Computed values

[G0W0 from r2SCAN (with r2SCAN's spin-orbit coupling added)] LuAl3C3 [P63/mmc]: calculated direct bandgap E_g,dir (G0W0 with SOC) = 1.99 eV, calculated energy difference between the lowest direct and fundamental quasiparticle gaps (G₀W₀ including spin–orbit coupling) = 1.24 eV
[G0W0 from r2SCAN (with r2SCAN's spin-orbit coupling added)] anti-K2NiF4-type Bi2Ca4O: calculated direct bandgap E_g,dir (G0W0 with SOC) = 1.78 eV, calculated energy difference between the lowest direct and fundamental quasiparticle gaps (G₀W₀ including spin–orbit coupling) = 0.29 eV